{"formula": "Sr2AuGaP", "sg": "P21/m", "xc": "r²SCAN+rVV10", "interband ε2 (0.5 eV)": 15, "interband ε2 (0.75 eV)": 13, "interband ε2 (1 eV)": 10, "interband ε2 (1.25 eV)": 8.6, "interband ε2 (1.5 eV)": 8.0, "interband ε2 (2 eV)": 6.3}
{"formula": "U2O2Te (1 0 1)", "sg": "No. 139", "case": "11.1 Å film", "xc": "PBEsol+SOC", "surface energy [J/m²]": 1.12}
{"formula": "Sr2CuO3 (distrontium cuprate)", "sg": "No. 71", "case": "substitutional La on the Sr site, 1 in 10", "xc": "DFT (PBEsol)", "substitution energy [eV]": -1.56}
{"formula": "VRu2Pt", "sg": "P4/mmm", "xc": "r2SCAN meta-GGA", "mean Bader charge (V) [e]": 1.28, "mean Bader charge (Ru) [e]": -0.17, "mean Bader charge (Pt) [e]": -0.94}
{"formula": "MgFeSi2O6", "sg": "C2/c", "xc": "r²SCAN+U and HSE06", "strongest infrared line [cm-1]": 944, "strongest infrared line's intensity [km/mol]": 1159, "total infrared intensity [km/mol]": 7030, "highest polar longitudinal frequency [cm-1]": 1138}
{"formula": "Ag5AsO6", "sg": "No. 12", "xc": "r2SCAN meta-GGA", "permittivity at 633 nm (ε1)": 1.7, "permittivity at 633 nm (ε2)": 2.7}
{"formula": "NpLiRbBr5", "sg": "No. 15", "xc": "r²SCAN+U", "sizes of spin moments (with spin-orbit coupling, Np) [μB]": 3.65}
{"formula": "Ag2MgGeSe4", "sg": "No. 82", "xc": "r2SCAN meta-GGA", "lowest optical phonon at the zone centre (negative if imaginary) [cm⁻¹]": 20.82, "mean lattice thermal conductivity at 300 K [W/(m K)]": 0.589, "lattice thermal conductivity across the c axis at 300 K [W/(m K)]": 0.597, "lattice thermal conductivity along the c axis at 300 K [W/(m K)]": 0.571, "mean lattice thermal conductivity at 300 K with a single isotope of each element [W/(m K)]": 0.591}
{"formula": "GaY3Te2", "sg": "No. 71", "xc": "r2SCAN meta-GGA", "magnetic moment [μB per atom]": 0.00}
{"formula": "Mn3Ti3SiAs2", "sg": "No. 189", "xc": "r2SCAN meta-GGA", "shear modulus [GPa]": 79.1, "Young's modulus [GPa]": 196, "Poisson ratio": 0.24, "density [g/cm³]": 6.11, "hydrostatic bulk modulus [GPa]": 124, "universal anisotropy index": 0.20}
{"formula": "gamma-tungsten trioxide", "case": "W 4f7/2 core-level photoemission", "xc": "HSE06 hybrid DFT", "binding energy from the valence band top [eV]": 32.50}
{"formula": "Rh3Cu6InSn2", "sg": "C2/m", "case": "+3% shear strain between [010] and [100]", "xc": "r2SCAN meta-GGA", "mean distance to the nearest neighbour [Å]": 2.689, "shortest distance from Rh to its first shell of neighbours [Å]": 2.686, "longest distance from Rh to its first shell of neighbours [Å]": 2.777}
{"formula": "Cd2HgSe3", "sg": "No. 9", "case": "electrons in the conduction band", "xc": "HSE06+SOC", "Seebeck coefficient at 900 K (doping 1e+18 per cm³) [μV/K]": -320, "Seebeck coefficient at 900 K (doping 1e+19 per cm³) [μV/K]": -150}
{"formula": "Hg2Ge2AsP3", "sg": "No. 5", "case": "substitutional C on the As site, in the growth that favours it most", "xc": "r²SCAN with HSE06 band edges", "formation energy with Fermi level at valence band top (charge 0) [eV]": 2.97, "formation energy with Fermi level at valence band top (charge -1) [eV]": 2.97}
{"formula": "Sc3S4", "sg": "No. 12", "xc": "r2SCAN meta-GGA", "rms displacement along one axis at 0 K (Sc) [Å]": 0.046, "rms displacement along one axis at 0 K (S) [Å]": 0.049}
{"formula": "SO3", "sg": "P21/c", "case": "S 2p core level, reference: 2H-TaS2, in space group 194", "xc": "r2SCAN meta-GGA", "binding energy from the valence band top [eV]": 166.97, "binding energy shift [eV]": 6.16, "initial state part of the shift [eV]": 3.65, "screening part of the shift [eV]": 2.52}
{"formula": "CaLa6Mg2", "sg": "C2/m", "xc": "r2SCAN meta-GGA", "log moment slope with log volume": 2.87, "hydrostatic bulk modulus [GPa]": 26.4}
{"formula": "ThEr3Na3Te8", "sg": "No. 166", "xc": "r²SCAN+rVV10 shifted to the HSE06 gap", "refractive index at 589 nm (across c)": 3.22, "refractive index at 589 nm (along c)": 2.80}
{"formula": "TaNbSi3As", "sg": "Cm", "xc": "DFT (PBEsol)", "lowest optical phonon at the zone centre (negative if imaginary) [cm⁻¹]": 95.56}
{"formula": "tetragonal Mn3Ga(100)/tetragonal MnGa(110) interface", "xc": "r²SCAN+rVV10", "work of separation [J/m²]": 3.29, "shortest distance across [Å]": 2.63, "contact potential [eV]": -0.0733}
{"formula": "cubic CdTe(110)/scheelite-type HfGeO4(112) interface, lattice match 4", "xc": "r²SCAN+rVV10", "work of separation [J/m²]": 0.625, "shortest distance across [Å]": 2.19, "interface dipole [eV]": -0.945}
{"formula": "Pt4MgSc3", "sg": "No. 123", "xc": "r2SCAN meta-GGA", "formation energy [eV per atom]": -1.22}
{"formula": "Rb2N2F", "sg": "No. 12", "case": "+3.6% shear strain between [001] and [010]", "xc": "DFT (PBEsol)", "calculated band gap [eV]": 0.00}
{"formula": "Ni3CoFe", "sg": "No. 160", "case": "at 8 GPa", "xc": "MEAM (force field)", "volume [Å³ per atom]": 10.8}
{"formula": "CuPd8As2", "sg": "No. 8", "xc": "r2SCAN meta-GGA", "nearest neighbours (Pd–As) [Å]": 2.45, "nearest neighbours (Pd–Cu) [Å]": 2.55}
{"formula": "AlAgP2Se6", "sg": "No. 5", "xc": "r²SCAN+SOC", "undoped Seebeck coefficient (best conducting, 900 K) [μV/K]": -427, "undoped Seebeck coefficient (second, 900 K) [μV/K]": -553, "undoped Seebeck coefficient (third, 900 K) [μV/K]": -270}
{"formula": "AgAlSe2 (silver aluminum selenide)", "sg": "No. 38", "xc": "r²SCAN+D4", "density of states within about 0.4 eV of the Fermi level [states/eV per atom]": 0.134}
{"formula": "SrCrZr2N4", "sg": "Cmcm", "xc": "r2SCAN meta-GGA", "mean Bader charge (Sr) [e]": 1.45, "mean Bader charge (Cr) [e]": 1.37, "mean Bader charge (Zr) [e]": 2.12, "mean Bader charge (N) [e]": -1.77}
{"formula": "V4Mo2O13", "sg": "P1", "xc": "r²SCAN+U and HSE06", "largest shear thickness coupling k2 [%]": 4.8, "largest clamped film e31f [C/m²]": 0.48, "largest harvesting figure [GPa]": 2.2}
{"formula": "CdNaAs", "sg": "No. 62", "xc": "r²SCAN+SOC", "remark": "The undoped crystal's own electrons and holes change the coefficient by 10 μV/K or more up to 10¹⁹ per cm³ at 300 K, up to 10¹⁹ at 600 K and up to 10²⁰ at 900 K, and the second set's often at heavier doping and lower temperature too. Those values, of which some even have their sign reversed, hang on the gap, and on giving electrons and holes the same relaxation time. r2SCAN can close a real gap. HSE06 gives these bands a gap of 0.14 eV", "undoped conductivity over relaxation time (a, 600 K) [×10¹⁸ per Ω m s]": 0.90, "undoped conductivity over relaxation time (a, 900 K) [×10¹⁸ per Ω m s]": 1.7, "undoped conductivity over relaxation time (b, 300 K) [×10¹⁸ per Ω m s]": 0.40, "undoped conductivity over relaxation time (b, 600 K) [×10¹⁸ per Ω m s]": 1.2, "undoped conductivity over relaxation time (b, 900 K) [×10¹⁸ per Ω m s]": 2.2}
{"formula": "Sc6Cu2Zn", "sg": "Immm", "xc": "r2SCAN meta-GGA", "reflectance (450 nm) [%]": 49, "reflectance (550 nm) [%]": 52, "reflectance (633 nm) [%]": 57, "reflectance (650 nm) [%]": 57}
{"formula": "FeScO2Cl2", "sg": "Pmm2", "xc": "HSE06 hybrid DFT", "calculated least direct gap [eV]": 3.43}